DFT results

MgIrPtIn [F4̄3m] by r2SCAN meta-GGA => abs. cross section per particle volume (small sphere in water, 400–700 nm) 20 μm²/μm³, abs. cross section per particle volume (small sphere in water, 700–1350 nm) 5.8 μm²/μm³
TiTa₄Al₃ [I4/mcm] by a learned potential, at 300 K with vibrations, on a structure that the potential relaxed and DFT didn't => volume at 300 K from a machine-learned potential including vibrational effects 16.85 Å3/atom
YF3, Zn migration by the interstitial mechanism, orthorhombic, charge 0 by RPA+ on r²SCAN's orbitals (remark: this method missed its lab check) => migration barrier along [0 1 0] 0.38 eV
non-crystalline Ge₃₃.₃₃O₆₆.₆₇, Mn_Ge defect, site average by HSE06 hybrid DFT (remark: this method missed its lab check; a learned potential made the glass) => vertical (Franck–Condon) +1 → 0 transition level above the VBM 3.37 eV, E_CBM − ε_vert(+1→0) 1.85 eV, vertical (Franck–Condon) 0 → +1 transition level above the VBM 0.19 eV, E_CBM − ε_vert(0→+1) 5.03 eV, vertical (Franck–Condon) 0 → -1 transition level above the VBM 4.66 eV, E_CBM − ε_vert(0→-1) 0.57 eV
Sr₂TiMoO₆ [P2₁/c] by r²SCAN+U => largest sphere-integrated spin magnetic moment 1.05 μB, relative energy of the lowest-lying non-altermagnetic spin structure (lowest altermagnet taken as zero) -45 meV per magnetic atom
TaPt6Al [P4/mmm] by r2SCAN meta-GGA => B0 261 GPa
SnS [P2₁2₁2₁] by r²SCAN+rVV10 => ΔEf -0.5 eV per atom; vs observed: SnS (Pnma): formation enthalpy -100 kJ/mol (298 K)
In(101)/LaPO₄(010) interface by r²SCAN+rVV10 (remark: this method failed a lab check: a work of adhesion's change between two substrates) => ideal work of separation 0.390 J/m², effective work of adhesion min(W_sep, 2γ_metal) 0.389 J/m², wetting angle 104 deg
Sr2(Cl2)(SeO4)2 [C2/m] by r2SCAN meta-GGA => conduction-band density-of-states effective mass 4.7 m_0, effective conduction band density of states (300 K) 2.6e+20 cm^-3, energy of the next conduction band above the lowest one 2.39 eV, mh* 3.8 m_0, effective hole mass for density of states calculations 6.2 m_0, Nv at 300 K 3.9e+20 cm^-3
HfZrAuN [Cmcm] by r2SCAN meta-GGA => lightness in the CIE L*a*b* color space 79, CIELAB red-green coordinate a* -1, yellowness (b*) 6, C* (CIELAB color) 7
Bi₂HfF₁₁ [Ibam] by r2SCAN meta-GGA => average net Bader charge per Bi atom 2.49 e, average net Bader charge per Hf atom 2.97 e, average net Bader charge per F atom -0.72 e
ordered TaWS₃.₅Se₀.₅ [Cm], two-dimensional (2D) nanosheet, thickness of 2 layers by MS1 (remark: doubtful) => surface ionization potential (IP) 5.8 eV
LaBiO₂Se [P2₁/m] by r2SCAN meta-GGA => VB1–VB2 splitting 0.02 eV
Nb₃Mn₈Zn [Cm] by r2SCAN meta-GGA => rigidity modulus 81.7 GPa, tensile modulus 187 GPa, Poisson's ratio σ 0.15, crystallographic density Dx 7.54 g/cc, bulk modulus under hydrostatic loading 87.7 GPa, Ranganathan–Ostoja-Starzewski anisotropy index 0.13
Ru₂Al₃ [I4/mmm] by r²SCAN+SOC => DOS near EF (about ±0.4 eV) 0.306 states/eV per atom
zinc blende MgS by HSE06+D3 => calculated bandgap energy 4.7 eV
V₃Rh₅Pd [P6₃/mcm] by r2SCAN meta-GGA => plasma energy ħω_p 2.92 eV, RMS Fermi velocity 2.38 ×10⁵ m/s, λ × ρ0 16.0 ×10⁻¹⁶ Ω m², minimum plasma energy ħω_p 2.63 eV, ħω_p (max) 3.43 eV, ρ0λ along the best axis 11.4 ×10⁻¹⁶ Ω m²
Y₃ScO₆ [Cmc2₁] by r2SCAN meta-GGA => highest polar longitudinal optical phonon frequency 693 1/cm
Rb₃VO₃S [P2₁/m] by r2SCAN meta-GGA => minimum V–O interatomic distance 1.69 Å, minimum V–S interatomic distance 2.24 Å, minimum Rb–O interatomic distance 2.76 Å
La₃In₄Si [I4/mcm] by r2SCAN meta-GGA => minimum In–In interatomic distance 2.93 Å, minimum La–Si interatomic distance 3.04 Å
Tl₂GeO₃ [Cmc2₁] by r²SCAN+rVV10 => hull distance 5 meV/atom, E_coh per atom 4.23 eV per atom, crystallographic density Dx 8.24 g/cc, formation energy with SOC -1.297 eV per atom
NaCaLuH₆ [P6̄], at a pressure of 10 GPa by PBEsol+D3(BJ) => atomic volume 9 Å3/atom
Ba₅In [P4/mmm] by r2SCAN meta-GGA => min. optical phonon freq. at Γ (imag. as negative) 19.88 1/cm
arsenopyrite-type RuSbTe by HSE06 hybrid DFT => calculated bandgap energy 1.5 eV; vs observed: band gap 0.5 eV (thermal gap, from data above 500 K, resistivity vs temperature)
C12H23NO4 [Cc] by r²SCAN+rVV10 => hull distance 84 meV/atom, E_coh per atom 4.43 eV per atom, crystallographic density Dx 1.29 g/cc
Sc5P4O [I4] by r2SCAN meta-GGA => interband ε2 at 3 eV 11, interband ε2 at 5 eV 8.4
MgBeZnTe₃ [P3m1] by PET-MAD-S 1.6 (machine-learned potential) => min. optical phonon freq. at Γ (imag. as negative) 37.14 1/cm, orientation-averaged phonon thermal conductivity at 300 K 13.38 W/(m K), lattice thermal conductivity perpendicular to the c axis at 300 K 15.21 W/(m K), lattice thermal conductivity κL along c at 300 K 9.722 W/(m K), lattice thermal conductivity (κxx + κyy + κzz)/3 at 300 K with one isotope per element 14.23 W/(m K)
ScZrRuIr [F4̄3m], W_Sc defect, 1 out of 8 by r2SCAN meta-GGA => a-axis lattice constant 6.464 Å, average distance from the impurity site to the 8 nearest atoms 2.749 Å, relative change in volume per atom -0.673 %
La2IrPtIn4 [Amm2] by r2SCAN meta-GGA => density of states at the Fermi level 0.60 per eV per atom
Sr₄In₃AuN₄ [I4mm] by DFT (PBEsol) => DOS near EF (about ±0.4 eV) 0.377 states/eV per atom
SrLaMn₂O₆ [Imm2] by r²SCAN+U => calculated bandgap energy 0.0 eV
non-crystalline 72.6SiO₂–19.1K₂O–8.3B₂O₃ (mol%) by r²SCAN+rVV10 (remark: a learned potential made the glass) => mean Z*_B 1.99 e, mean Z*_K 1.16 e, mean Z*_O -1.58 e, mean Z*_Si 3.04 e